DFT results

LuIr3B2 (space group P6/mmm)
functional: r²SCAN
5d orbital population per Lu atom (occupied states): 2.1
occupied Lu 5d band center relative to the Fermi level: -3.45 eV
4f orbital population per Lu atom (occupied states): 14
occupied Lu 4f band center relative to the Fermi level: -5.03 eV
5d orbital population per Ir atom (occupied states): 7.8
occupied Ir 5d band center relative to the Fermi level: -3.81 eV

Rb3Ce2BiSe6 (space group C2/m)
functional: r2SCAN+rVV10
4p orbital population per Rb atom (occupied states): 6.0
band center ε_4p − E_VBM of occupied Rb states: -11.73 eV
5d orbital population per Ce atom (occupied states): 1.7
4f orbital population per Ce atom (occupied states): 1.2
band center ε_4f − E_VBM of occupied Ce states: -0.23 eV
6s orbital population per Bi atom (occupied states): 2.0

LaNi9Si2 (space group I41/amd)
functional: r²SCAN
3p orbital population per Si atom (occupied states): 3.1
occupied Si 3p band center relative to the Fermi level: -4.75 eV

Sr₂Cu₃Sn₅ (space group Ibam, #72)
functional: r²SCAN
3d orbital population per Cu atom (occupied states): 9.8
occupied Cu 3d band center relative to the Fermi level: -3.26 eV
5s orbital population per Sn atom (occupied states): 1.6
occupied Sn 5s band center relative to the Fermi level: -7.42 eV
5p orbital population per Sn atom (occupied states): 3.1
occupied Sn 5p band center relative to the Fermi level: -2.94 eV

La₃Rh₂PtSn₃ (space group P6̄2m, #189)
functional: r²SCAN
5d orbital population per Pt atom (occupied states): 8.9
occupied Pt 5d band center relative to the Fermi level: -3.59 eV
5s orbital population per Sn atom (occupied states): 1.3
occupied Sn 5s band center relative to the Fermi level: -7.51 eV
5p orbital population per Sn atom (occupied states): 2.7
occupied Sn 5p band center relative to the Fermi level: -2.67 eV

AgCuSn₂Te₄ (space group Fmm2, #42)
functional: r2SCAN+rVV10
4d orbital population per Ag atom (occupied states): 9.9
occupied Ag 4d band center relative to the Fermi level: -4.13 eV
3d orbital population per Cu atom (occupied states): 9.8
occupied Cu 3d band center relative to the Fermi level: -2.31 eV
5s orbital population per Sn atom (occupied states): 1.6
occupied Sn 5s band center relative to the Fermi level: -7.25 eV

TlReO₄ (space group P2₁/c, #14)
functional: r²SCAN
6s orbital population per Tl atom (occupied states): 1.9
band center ε_6s − E_VBM of occupied Tl states: -1.97 eV
6p orbital population per Tl atom (occupied states): 0.4
band center ε_6p − E_VBM of occupied Tl states: -3.62 eV
5d orbital population per Re atom (occupied states): 3.9
band center ε_5d − E_VBM of occupied Re states: -4.81 eV

C12H22F3OP (space group Cc)
functional: r2SCAN+rVV10
2p orbital population per C atom (occupied states): 2.9
band center ε_2p − E_VBM of occupied C states: -4.92 eV
1s orbital population per H atom (occupied states): 0.6
band center ε_1s − E_VBM of occupied H states: -4.96 eV
3p orbital population per P atom (occupied states): 2.2
band center ε_3p − E_VBM of occupied P states: -5.02 eV

TiNbWZn (space group P4mm, #99)
functional: r²SCAN
3d orbital population per Ti atom (occupied states): 3.0
occupied Ti 3d band center relative to the Fermi level: -1.55 eV
4d orbital population per Nb atom (occupied states): 4.5
occupied Nb 4d band center relative to the Fermi level: -2.12 eV
5d orbital population per W atom (occupied states): 5.1
occupied W 5d band center relative to the Fermi level: -2.02 eV

K3Ce2PaSe6 (space group C2/m)
functional: r2SCAN+rVV10
3p orbital population per K atom (occupied states): 6.0
occupied K 3p band center relative to the Fermi level: -15.40 eV
5d orbital population per Ce atom (occupied states): 1.7
4f orbital population per Ce atom (occupied states): 1.3
occupied Ce 4f band center relative to the Fermi level: -0.90 eV
6d orbital population per Pa atom (occupied states): 2.3

C₁₆H₁₃BrO₂ (space group Cc, #9)
functional: r2SCAN+rVV10
2p orbital population per C atom (occupied states): 2.7
band center ε_2p − E_VBM of occupied C states: -5.45 eV
1s orbital population per H atom (occupied states): 0.7
band center ε_1s − E_VBM of occupied H states: -5.93 eV
2p orbital population per O atom (occupied states): 4.2
band center ε_2p − E_VBM of occupied O states: -4.51 eV

TlNpSnSe₃ (space group P2₁/m, #11)
functional: r2SCAN+rVV10
5s orbital population per Sn atom (occupied states): 1.6
band center ε_5s − E_VBM of occupied Sn states: -6.88 eV
5p orbital population per Sn atom (occupied states): 2.0
4p orbital population per Se atom (occupied states): 4.5
band center ε_4p − E_VBM of occupied Se states: -3.09 eV

Sr₂P₂S₆·10H₂O (space group P1̄, #2)
functional: r2SCAN+rVV10
3p orbital population per S atom (occupied states): 4.7
band center ε_3p − E_VBM of occupied S states: -1.53 eV

Y₂Pd₃Ga₅ (space group Cmc2₁, #36)
functional: r²SCAN
4d orbital population per Y atom (occupied states): 2.1
occupied Y 4d band center relative to the Fermi level: -2.57 eV
4d orbital population per Pd atom (occupied states): 9.2
occupied Pd 4d band center relative to the Fermi level: -3.61 eV
4s orbital population per Ga atom (occupied states): 1.1
occupied Ga 4s band center relative to the Fermi level: -6.54 eV

Sc₆Ge₂As₃Te (space group C2/m, #12)
functional: r²SCAN
4s orbital population per As atom (occupied states): 1.6
occupied As 4s band center relative to the Fermi level: -10.69 eV
4p orbital population per As atom (occupied states): 4.1
occupied As 4p band center relative to the Fermi level: -2.57 eV
5s orbital population per Te atom (occupied states): 1.7
occupied Te 5s band center relative to the Fermi level: -12.08 eV

Sr₄Ag₃Ga (space group Pmm2, #25)
functional: r²SCAN
4d orbital population per Ag atom (occupied states): 9.9
occupied Ag 4d band center relative to the Fermi level: -5.05 eV
4s orbital population per Ga atom (occupied states): 1.7
occupied Ga 4s band center relative to the Fermi level: -5.87 eV
4p orbital population per Ga atom (occupied states): 3.1
occupied Ga 4p band center relative to the Fermi level: -1.30 eV